Simulation summary

monoclinic Sr3Ag4Sn2 (C2/m, monoclinic) / r²SCAN / volume-normalised absorption cross-section of a small spherical particle in water over 400–700 nm 29 μm²/μm³ / volume-normalised absorption cross-section of a small spherical particle in water over 700–1350 nm 6.9 μm²/μm³
triclinic CsMnSeBr6 (P1, triclinic) / HSE06 / largest sphere-integrated Mn moment magnitude 4.37 μ_B / largest sphere-integrated Se moment magnitude 0.35 μ_B / largest sphere-integrated Br moment magnitude 0.12 μ_B
trigonal SrMg2N2 (P-3m1, trigonal), CB electrons / r2SCAN+SOC / thermopower at 600 K for a doping level of 1e+18 cm⁻³ -618 μV K⁻¹ / thermopower at 600 K for a doping level of 1e+19 cm⁻³ -421 μV K⁻¹ / thermopower at 600 K for a doping level of 1e+20 cm⁻³ -234 μV K⁻¹ / thermopower at 600 K for a doping level of 1e+21 cm⁻³ -87 μV K⁻¹
triclinic CuScW2O8 (P-1, triclinic) / r2SCAN+SOC (remark: The undoped crystal's own electrons and holes change the coefficient by 10 μV/K or more up to 10¹⁹ per cm³ at 900 K, and the second set's often at heavier doping and lower temperature too. Those values, of which some even have their sign reversed, hang on the gap, and on giving electrons and holes the same relaxation time. r2SCAN usually makes a gap too narrow. HSE06 gives these bands a gap of 2.08 eV) / Seebeck coefficient along the most conductive principal axis at 600 K without doping -321 μV K⁻¹ / Seebeck coefficient along the most conductive principal axis at 900 K without doping -258 μV K⁻¹ / thermoelectric power of the undoped crystal along its second-best conducting axis at 600 K -727 μV K⁻¹ / thermoelectric power of the undoped crystal along its second-best conducting axis at 900 K -497 μV K⁻¹ / intrinsic thermopower along the third most conductive direction at 600 K 72 μV K⁻¹ / intrinsic thermopower along the third most conductive direction at 900 K -110 μV K⁻¹
hexagonal CaY3 (P-6m2, hexagonal) / r²SCAN / heat of formation 0.04 eV/atom
rhombohedral InAsO3 (R3m, rhombohedral), T/K = 300 / r²SCAN / frequency ω at which the normalized cumulative κ_L of 100 nm grains reaches 50% 67 cm^-1 / frequency ω at which the normalized cumulative κ_L of 100 nm grains reaches 90% 122 cm^-1
rhombohedral CaRhIr2Al4 (R-3m, rhombohedral) / r²SCAN / Re(ε) at 633 nm 0.94 / imaginary permittivity ε″ at 633 nm 21
rhombohedral BaCo(AsO4)2 (R-3, rhombohedral) / r2SCAN+U shifted to the HSE06 gap / RI at 589 nm (polarization ⊥ c) 2.26 / RI at 589 nm (along c) 2.23
triclinic PdFe4Ni2 (P-1, triclinic) / MACE-MPA-0 (machine-learned potential) / bulk elastic modulus 153 GPa
trigonal YbTc2O8 (P-3m1, trigonal) / r2SCAN+rVV10 / 450 nm reflectance 18 % / 550 nm reflectance 13 % / 633 nm reflectance 11 % / 650 nm reflectance 10 %
SnGe5As2 (R3m) / r2SCAN+rVV10 / shear elastic modulus 37 GPa / modulus of elasticity in tension 92 GPa
anatase TiO2 (I41/amd, tetragonal), copper interstitial defect (Cu_i) / HSE06 (remark: further charges may be stable) / ZPL energy for electron capture by the +3 charge state 2.47 eV / reorganisation energy λ for electron capture by a centre of charge +3 1.13 eV / emission maximum assuming radiative electron capture by a center of charge +3 1.34 eV / free-to-bound emission linewidth at 300 K (electron capture in charge state +3) 0.74 eV